VInF3 in Pm-3m / PBEsol+U / unit cell volume (5 atoms): 72.70 Å³
Fe4CoNi3 in No. 99 / MEAM (force field) / unit cell volume (8 atoms): 91.56 Å³ / volume per atom: 11.45 Å³
Hg3SSeTe in No. 156 / Stillinger-Weber (force field) / unit cell volume: 172.4 Å³ / number of atoms in the cell: 6
CsLiSnBr4Cl2 in No. 5 / WC / unit cell volume: 628.3 Å³ / number of formula units Z: 2
TaMo in No. 129 / EAM (force field) / unit cell volume (Z = 2): 66.61 Å³
Al6N5P in No. 146 / PET-OMAD-S (machine-learned potential) / unit cell volume (hexagonal axes): 424.8 Å³ / number of atoms in the cell: 36 / volume per atom: 11.80 Å³
cubic perovskite KTaO3 / DFT (LDA) / unit cell volume: 61.11 Å³ / number of formula units Z: 1
cubic antiperovskite Ca3BiN / SevenNet-l3i5 (machine-learned potential) / unit cell volume: 118.9 Å³ / number of formula units Z: 1
Ho5Eu3MnGa3 in No. 186 / PBE+U / unit cell volume (24 atoms): 659.0 Å³
L12 Ni3Ge / DFT-r2SCAN / unit cell volume (4 atoms): 44.08 Å³
SrGe2 in No. 191 / DFT-PBEsol / unit cell volume (Z = 1): 74.68 Å³
GeNb16V15O80 in No. 8 / DFT-r2SCAN / unit cell volume: 3694 Å³ / number of atoms in the cell: 224
CaMnNi2P2 in No. 164 / DFT-PBEsol / unit cell volume: 85.02 Å³ / number of formula units Z: 1
PbSn4S5 in No. 139 / DFT-PBE / unit cell volume: 513.9 Å³ / number of atoms in the cell: 20
Fe7Ni5 in No. 123 / DFT-r2SCAN / unit cell volume (Z = 1): 135.5 Å³
Au2AgIn in P4/mmm / DFT-HSE06 / unit cell volume (Z = 1): 75.33 Å³ / volume per atom: 18.83 Å³
Be4SO3 in No. 74 / DFT-PBEsol / unit cell volume (Z = 4): 285.7 Å³ / volume per atom: 8.929 Å³
Co3Al2Si3O12 in No. 230 / rev-vdW-DF2 / unit cell volume (Z = 8): 1515 Å³
Sc3MoN4 in No. 13 / DFT-HSE06 / unit cell volume (Z = 2): 173.4 Å³
LuNbO4 in P21/c / DFT-PBEsol / unit cell volume (Z = 2): 151.5 Å³
SrCaMg4Al4N8 in P1 / SevenNet-0 (machine-learned potential) / unit cell volume: 224.5 Å³ / number of formula units Z: 1 / volume per atom: 12.47 Å³
Cu2CdGeTe4 in I-42m / MN15 / unit cell volume: 456.4 Å³ / number of atoms in the cell: 16 / volume per atom: 28.53 Å³
CrB-type TaB / PET-MAD-S 1.6 (machine-learned potential) / unit cell volume: 89.82 Å³ / number of formula units Z: 4 / volume per atom: 11.23 Å³
NiMnO3 in Pnnm / r2SCAN+U / unit cell volume: 202.0 Å³ / number of atoms in the cell: 20